{"formula": "wurtzite InAs", "sg": "P63mc", "xc": "DFT-PBEsol", "cell volume V [Å³]": 113.0, "number of formula units Z": 2}